DFT results

## KNa2POS3 in Cm, +4.5% biaxial strain in the (001) plane, other dimensions held
DFT-PBEsol results
softest optical mode frequency at q = 0 (negative if unstable): 67.04 cm-1
⟨ε∞⟩: 3.341
directionally averaged long-wavelength refractive index: 1.828

## WTe2 on TiNBr
r2SCAN+rVV10 with HSE06 band edges results
remark: unreliable, as it has next to no gap; this method failed a lab check: barrier for holes
ΔEv (bottom layer relative to the top layer): -1.032 eV

## Ru2O5 in C2/c
DFT-r2SCAN results
density ρ: 6.33 g/cm^3
decomposition energy (negative if stable): -4 meV/atom
cohesion energy: 4.86 eV atom⁻¹
DOS(EF): 0.05 per eV per atom

## In6SnBi4 in P-6m2
r2SCAN+rVV10 results
unscreened Drude plasma energy: 4.50 eV
minimum principal-axis bare plasma energy ħω_p,min: 3.67 eV
lowest-energy plasmon: 11.57 eV
localised surface plasmon Q factor (−ε1/ε2) for 633 nm light: 0.85
fraction of incident sunlight absorbed by an opaque specimen: 20 %
visible transmittance T_vis at a film thickness of 10 nm: 13 %

## Ca2MnTaO6 in P21/m, at 600 K
r2SCAN+U results
lattice thermal conductivity (kL): 2.8 W/mK
lattice contribution to thermal conductivity in the isotopically pure limit: 2.8 W/mK
phonon thermal conductivity for a grain size of 100 nm: 2.5 W/mK
phononic thermal diffusivity: 0.85 mm²/s
volumetric heat capacity at constant volume: 3.29 MJ/(m³ K)
heat-capacity-weighted anharmonic phonon linewidth as a percentage of frequency: 5.1

## amorphous Bi63Pb37 oxide
r2SCAN+rVV10 results
remark: a learned potential made the glass
average Bi Born effective charge Z*: 3.74 e
average O Born effective charge Z*: -2.57 e
average Pb Born effective charge Z*: 2.80 e

## Ba3Sr3Sb2N2 in P63/mmc, mobile holes (h⁺)
r2SCAN + spin-orbit coupling results
remark: The undoped crystal's own electrons and holes change the coefficient by 10 μV/K or more up to 10¹⁸ per cm³ at 900 K, and the second set's often at heavier doping and lower temperature too. Those values hang on the gap, and on giving electrons and holes the same relaxation time. r2SCAN usually makes a gap too narrow. HSE06 gives these bands a gap of 1.25 eV
thermoelectric power (TEP) at 300 K with doping of 1e+18 per cubic centimetre: 347 μV/K
thermoelectric power (TEP) at 300 K with doping of 1e+19 per cubic centimetre: 170 μV/K
thermoelectric power (TEP) at 300 K with doping of 1e+20 per cubic centimetre: 74 μV/K

## CuMnOSe in P4/nmm
DFT-r2SCAN results
logarithmic derivative of the magnetic moment with respect to volume: 0.06
bulk modulus under hydrostatic loading: 27.7 GPa

## Na3Tl3CdCl8 in R-3m
r2SCAN+rVV10 results
electron effective mass: 0.62 m_0

## CaCu12 in I4/mmm
DFT-r2SCAN results
absorption cross section per unit volume of a small sphere in water from 400 to 700 nm: 23 μm²/μm³
absorption cross section per unit volume of a small sphere in water from 700 to 1350 nm: 2.6 μm²/μm³

## Ta2IrGa3 in P63/mmc
DFT-r2SCAN results
average QTAIM charge of Ta: 0.85 e
average QTAIM charge of Ir: -1.72 e
average QTAIM charge of Ga: 0.01 e

## V6MnIn in Pm-3
DFT-r2SCAN results
elastic shear modulus: 86.2 GPa
E: 218 GPa
Poisson's ratio: 0.27
density ρ: 6.99 g/cm^3
bulk modulus under hydrostatic loading: 156 GPa
universal anisotropy index A^U: 0.16

## Li2NiTiO4 in P2/m
r2SCAN+U results
distance to the convex hull: 38 meV/atom
density ρ: 4.27 g/cm^3

## HfPtGe in P-62m
rev-vdW-DF2 results
density of states within about 0.2 eV of the Fermi energy: 0.358 states/eV per atom
relative energy vs. the F-43m polymorph: 134.0 meV/atom

## Bi2P4O13 in C2/c
r2SCAN shifted to the HSE06 gap + spin-orbit coupling results
index of refraction at 589 nm along a principal axis tilted 30° from a: 1.76
n at 589 nm along the indicatrix axis 13° from the crystallographic c axis: 1.81
refractive index for 589 nm light polarised parallel to the b-axis: 1.82

## tetragonal Ca4Sb2O (001) on top of hexagonal gallium nitride (10-10)
r2SCAN+rVV10 results
W_sep: 1.03 J/m²
shortest distance across the interface: 2.33 angstrom
dipole potential step across the interface: -0.64 eV

## CaMgSi (calcium magnesium silicide) in Pnma, vacant Mg site (VMg), in the growth that favours it most
r2SCAN with HSE06 band edges results
midgap formation energy: 1.34 eV

## GdPt2Si2 in P4/nmm
DFT-r2SCAN results
root-mean-square displacement of gadolinium along the c axis at 298 K: 0.077 angstrom
root-mean-square displacement of gadolinium perpendicular to the c axis at 298 K: 0.075 angstrom
root-mean-square displacement of platinum along the c axis at 298 K: 0.077 angstrom
root-mean-square displacement of platinum perpendicular to the c axis at 298 K: 0.083 angstrom
root-mean-square displacement of silicon along the c axis at 298 K: 0.075 angstrom
root-mean-square displacement of silicon perpendicular to the c axis at 298 K: 0.081 angstrom

## La2IrZn7 in P-4m2
DFT-r2SCAN results
Fermi-level DOS including spin-orbit effects: 0.54 per eV per atom
cohesive energy Ec including the spin-orbit interaction: 2.81 eV atom⁻¹

## In2Al2P3As in P3m1, on the lattice of Ga2Al2P3As
DFT-r2SCAN results
softest optical mode frequency at q = 0 (negative if unstable): 35.74 cm-1
⟨ε∞⟩: 8.336
directionally averaged long-wavelength refractive index: 2.887

## NbVC in P21/m
DFT-PBEsol results
softest optical mode frequency at q = 0 (negative if unstable): 162.0 cm-1

## La4IrPd in C2/c
DFT-r2SCAN results
5d-projected electron count per La site in the occupied bands: 2.1
La 5d-band center vs. EF (occupied states): -1.75 eV
4f-projected electron count per La site in the occupied bands: 0.2
La 4f-band center vs. EF (occupied states): -2.15 eV
5d-projected electron count per Ir site in the occupied bands: 7.9
Ir 5d-band center vs. EF (occupied states): -2.90 eV

## MgBr2 on ZrSeS
r2SCAN+rVV10 with HSE06 band edges results
ΔEc (top layer relative to the bottom layer): 2.75 eV

## Ag2Cu3O4 in C2/m
r2SCAN+U results
ΔEf: -0.53 eV atom⁻¹